- CdBr2/BiITe van der Waals heterostructure: r2SCAN+rVV10 with HSE06 band edges conduction band offset of CdBr2 with respect to BiITe 1.10 eV
- orthorhombic Ce1 Ge1 Ir1 in Pnma: DFT (r2SCAN) germanium 4s occupation number per atom 1.3, germanium 4s band centre (filled states only, Fermi level at zero) -9.00 eV, germanium 4p occupation number per atom 2.7, germanium 4p band centre (filled states only, Fermi level at zero) -3.21 eV
- monoclinic In1 Ni1 Sr1 in C2/m: DFT (r2SCAN) volume-normalised absorption cross-section of a small spherical particle in water over 400–700 nm 25 μm²/μm³, volume-normalised absorption cross-section of a small spherical particle in water over 700–1350 nm 6.0 μm²/μm³
- SrCa3Au2P2 in Cm: DFT (r2SCAN) (remark: doubtful) hole effective mass mh* harmonically averaged over directions 1.408 m0
- Sc3Hf2In3 in Immm: DFT (r2SCAN) slope of ln(magnetic moment) vs. ln(volume) 1.99, bulk modulus B 83.0 GPa
- Ba4BiTe3 in Pm-3m: r2SCAN+rVV10 CIELAB lightness 52, CIELAB a* (+ red, − green) -1, yellowness (b*) -5, C* 5
- trigonal Ba2 F1 N1 in P-3m1: DFT (r2SCAN) bulk modulus divided by modulus of rigidity 2.36, longitudinal sound velocity vL 3.72 km s⁻¹, transverse sound velocity 1.93 km s⁻¹, mean sound velocity vm 2.16 km s⁻¹, θ_Debye 229 K, κ_min 0.53 W/(m·K)
- tetragonal Al1 Ni6 Ta1 in P4/mmm: DFT (r2SCAN) CIELAB lightness 83, CIELAB a* (+ red, − green) 4, yellowness (b*) 4, C* 6